* rhombohedral CuRhMo3Ti3 in R3, No. 146: DFT-LDA near-Fermi-level density of states (DOS, window half-width ≈ 0.2 eV) 0.844 states/eV per atom
* monoclinic RuPtSr2O6 in C2/m, No. 12, 99Ru Mössbauer parameters: r²SCAN δ_IS (Ru, rel. to Ru metal) 0.03 mm/s, Ru quadrupole coupling constant -1.21 mm/s, Ru-site V_zz -15.6 ×10²¹ V/m², EFG asymmetry parameter η at the Ru site 0.14
* monoclinic Zn11AgHf in C2/m, No. 12: r²SCAN mean Bader effective charge Q_B of Hf 1.47 e, mean Bader effective charge Q_B of Ag -0.56 e, mean Bader effective charge Q_B of Zn -0.08 e
* rhombohedral Cd4Te3Se in R3m, No. 160, n-type conduction: HSE06 with spin–orbit coupling thermoelectric power at room temperature and a carrier density of 1e+18 cm⁻³ -215 μV K⁻¹, thermoelectric power at room temperature and a carrier density of 1e+19 cm⁻³ -73 μV K⁻¹, thermoelectric power at room temperature and a carrier density of 1e+20 cm⁻³ -22 μV K⁻¹
* trigonal OsAlBaO6 in P312, No. 149: r²SCAN ΔE_f -2.21 eV atom⁻¹
* orthorhombic CdNdFrPo3 in Cmcm, No. 63: r2SCAN+rVV10 K_0 19 GPa
* triclinic Pu3HgCs2O12 in P-1, No. 2: r2SCAN+U total spin moment (SOC included) 3.80 μB per formula unit
* tetragonal ZnAg2SiTe4 in I-4, No. 82, P(Si) defect: r2SCAN+rVV10 with HSE06 band edges 0–0 transition energy for electron capture starting from charge state +1 0.97 eV, lattice reorganization energy λ (e⁻ capture, initial q = +1) 0.16 eV, mean phonon energy of the q → q − 1 electron-capture transition with q = +1 18 meV, lower limit on the Huang–Rhys factor for electron capture by a center of charge +1 9.1, classical CC-diagram barrier to nonradiative electron trapping by a defect of charge +1 1.00 eV, photoluminescence peak energy for radiative recombination of a conduction-band electron with the defect in charge state +1 0.80 eV